Calculated properties

Crystal & Symmetry & System & Method & Remark & Result \\
\hline
Ba2In5P5 & Pnma & self-trapped electron & r2SCAN+rVV10 & no self-trapped carrier was found & energy gain upon self-trapping 0.00 eV \\
Zn2Si2AsP3 & C2 & self-trapped electron & r2SCAN meta-GGA & no self-trapped carrier was found & energy gain upon self-trapping 0.00 eV \\
orthorhombic Li$_{3}$AlF$_{6}$ & - & self-trapped hole polaron & r2SCAN meta-GGA & - & energy gain upon self-trapping 2.03 eV; energy level above the valence band maximum 4.58 eV; distortion energy E$_{dist}$ 2.55 eV; hopping activation energy E$_{a}$ 0.42 eV \\
ZnAl2GeN4 & I-42m & self-trapped electron & r2SCAN meta-GGA & no self-trapped carrier was found & energy gain upon self-trapping 0.00 eV \\